Simulation summary

compound & space group & method & result \\
\hline
LaY$_{3}$O$_{6}$ & Ia$\bar{3}$ & r2SCAN meta-GGA & specific heat (300 K) 0.415 J/(g K) \\
K$_{2}$Pd$_{3}$ThS$_{6}$ & Fmmm & r2SCAN+rVV10 & V$_{zz}$ at the Th nucleus -10.0 ×10²¹ V/m²; EFG asymmetry (Th) 0.30; magnitude of e²qQ/h at the Th site 752 MHz; highest-frequency Th NQR line 222 MHz \\